HSE06 run on Zr2Se [P6_3/mmc, No. 194], biaxially strained by +0.5% in the (11-20) plane finished: minimum optical phonon frequency ω_min at the Γ point (imaginary modes negative) = 85.22 cm-1
r2SCAN + SOC run on AgHgSBr [Pmma, No. 51] finished: intrinsic σ/τ along the a axis at 900 K = 0.00057 ×10¹⁸ per Ω m s, relaxation-time-normalized electrical conductivity of the undoped crystal parallel to the b axis at 900 K = 0.00040 ×10¹⁸ per Ω m s, σc/τ (undoped, 900 K) = 0.00041 ×10¹⁸ per Ω m s
HSE06 run on Na2DyBiSe4 [P2/m] (remark: 4f levels left out) finished: calculated Eg (direct) = 2.47 eV
r²SCAN run on Ca4AsPO [I4mm, No. 107], evaluated at temperature T = 300 K finished: cutoff frequency for 50% of the phonon heat transport in 100 nm grains = 73 cm-1, cutoff frequency for 90% of the phonon heat transport in 100 nm grains = 343 cm-1
r²SCAN run on Ge7Si9 [P1, No. 1] finished: convex hull distance ΔE_hull = 8 meV/atom, cohesive energy = 4.31 eV per atom, mass per unit volume = 3.73 g/cm3
r2SCAN+rVV10 with HSE06 band edges run on AgCd2InS4 [I-42m, No. 121], vacant In site, at the chemical potential limit most favorable to the defect (remark: further charges may be stable) finished: E_f(q = -3, EF = E_VBM) = 6.78 eV
r²SCAN run on Mg14InGa [P4/mmm, No. 123] finished: interband contribution to ε2 at 0.5 eV = 101, interband contribution to ε2 at 0.75 eV = 86, interband contribution to ε2 at 1 eV = 59, interband contribution to ε2 at 1.25 eV = 43, interband contribution to ε2 at 1.5 eV = 24, interband contribution to ε2 at 2 eV = 11
PET-OMat-S (machine-learned potential) run on Ti2CdCl4 [C2/m] (remark: without LO-TO splitting) finished: maximum zone-center phonon frequency (no LO-TO splitting) = 384 cm-1
r²SCAN run on La7Ru2Ag2 [Cmmm, No. 65] finished: EFG Vzz (Ru) = -8.05 ×10²¹ V/m², ruthenium electric field gradient (EFG) asymmetry parameter = 0.42, absolute value of the nuclear quadrupole coupling constant of ruthenium = 89.5 MHz, highest Ru NQR frequency = 26.0 MHz, EFG Vzz (Ag) = 2.27 ×10²¹ V/m², silver electric field gradient (EFG) asymmetry parameter = 0.75
r²SCAN run on AgGaAl4S8 [P-42m, No. 111] (remark: signs depend on the cell's orientation) finished: second-order nonlinear coefficient d14 = -6.06 pm/V
r2SCAN+U and HSE06 run on Mg3Mn2O8 [Cmce, No. 64] finished: highest polar longitudinal optical phonon frequency = 916 cm-1
r2SCAN+DMFT at 600 K with a fixed double counting, paramagnetic, with an assumed rate for phonons run on NdMn6Ge6 [P6/mmm, No. 191] finished: DMFT resistivity at 600 K = 192 μΩ cm, DMFT thermopower in the paramagnetic state at 600 K = -4 μV K⁻¹
r²SCAN run on SmCuSn [P63mc] finished: unscreened free-electron (Drude) plasma energy = 1.82 eV, lowest of the three principal unscreened plasma energies = 1.20 eV, lowest plasmon energy ħω_pl = 13.62 eV, absorptance averaged over the solar spectrum in the opaque limit = 49 %, visible light transmittance of a 10 nm film = 22 %, width of the energy range where the principal components of Re ε differ in sign = 0.02 eV
r2SCAN+rVV10 run on WOBr4 [I4] finished: phonon free energy Fph(50 K) = 34 meV/atom, phonon free energy Fph(100 K) = 28 meV/atom, phonon free energy Fph(200 K) = 4 meV/atom, phonon free energy Fph(298 K) = -30 meV/atom, phonon free energy Fph(600 K) = -177 meV/atom, phonon free energy Fph(1000 K) = -429 meV/atom
r2SCAN+rVV10 run on Y4Te2SeS4 [C2/m, No. 12] finished: calculated band gap Eg = 1.66 eV
r²SCAN run on CaCuSF [P4/nmm] finished: convex hull distance ΔE_hull = 3 meV/atom, cohesive energy = 4.74 eV per atom, mass per unit volume = 4.28 g/cm3
r²SCAN run on Mg2Sn2P3As [C2, No. 5], biaxially strained by +1.5% in the (001) plane (remark: without LO-TO splitting) finished: maximum zone-center phonon frequency (no LO-TO splitting) = 349 cm-1
r2SCAN+rVV10 run on Ni2B(101) [I4/mcm] on Si(110) [Fd-3m] finished: d_min (film–substrate) = 2.04 Å, interface dipole = 0.0159 eV
r²SCAN run on YZrIn2 [Cmmm, No. 65] finished: unscreened plasma frequency = 3.99 eV, root-mean-square Fermi velocity = 5.07 ×10⁵ m/s, figure of merit ρ0λ = 17.1 ×10⁻¹⁶ Ω m², lowest plasma frequency ωp = 3.23 eV, maximum plasma frequency = 4.36 eV, product of resistivity and electron mean free path along the most favourable axis = 13.8 ×10⁻¹⁶ Ω m²
r²SCAN run on Y2FeCo3Si4 [P-4m2, No. 115] finished: real part of the dielectric function at 633 nm = -1.8, imaginary part of the dielectric function at 633 nm = 14
r²SCAN run on Ti5Cr7 [P-3m1, No. 164] finished: average Bader volume per Ti atom = 11.2 Å3, average Bader volume per Cr atom = 15.7 Å3
r2SCAN+rVV10 run on BaSrAg2As2 [P-3m1, No. 164], evaluated at temperature T = 300 K finished: lattice contribution to the thermal conductivity parallel to a = 3.1 W/m·K, κL along b = 3.1 W/m·K, phonon thermal conductivity parallel to c = 2.1 W/m·K
r²SCAN run on Ba3Ag8 [Immm], Pd substituting for Ag (site 3 of 4), 12.5% Pd finished: lattice parameter along the a axis = 4.503 Å, b-axis lattice constant = 4.721 Å, lattice constant c = 28.09 Å, average distance from the impurity site to the 3 nearest atoms = 2.701 Å, relative change in volume per atom = -2.197 %
PET-MAD-S 1.6 (machine-learned potential) run on IrAuS4 [P2/m, No. 10] finished: average volume per atom = 18.9 A^3/atom
r2SCAN+rVV10 run on CaLa3Y2Te6 [C2/m] finished: D(EF) with spin-orbit interaction = 0.60 per eV per atom
r²SCAN run on Mn2CuGa4 [I4/mmm] finished: logarithmic volume derivative of the magnetic moment = 0.86, hydrostatic bulk modulus = 91.6 GPa
r2SCAN+U+rVV10 run on Fe2(C2O4)(HPO4)2·4H2O [P2_1/c, No. 14] finished: bulk modulus B = 41 GPa
LDA run on SnHfNb2S8 [P2/m, No. 10] finished: DOS near EF (about ±0.4 eV) = 0.430 states/eV per atom
vdW-DF2 run on CoGaGe [P4/nmm, No. 129] (remark: doubtful: it includes the strain energy of another functional's geometry) finished: formation energy from the elements = 0.10 eV per atom
r²SCAN run on TaNbMnFe [F-43m, No. 216] finished: Ta 5d electron count per atom (filled states) = 4.0, occupied Ta 5d band center relative to the Fermi level = -2.74 eV, Nb 4d electron count per atom (filled states) = 4.3, occupied Nb 4d band center relative to the Fermi level = -2.81 eV, Mn 3d electron count per atom (filled states) = 6.0, occupied Mn 3d band center relative to the Fermi level = -1.88 eV
r²SCAN run on K3AgF6 [P2_1/c, No. 14] finished: mean Bader charge on potassium atoms = 0.90 e, mean Bader charge on silver atoms = 1.57 e, mean Bader charge on fluorine atoms = -0.71 e
DSH+SOC run on YWN3 [R3c, No. 161] finished: calculated smallest direct gap = 2.405 eV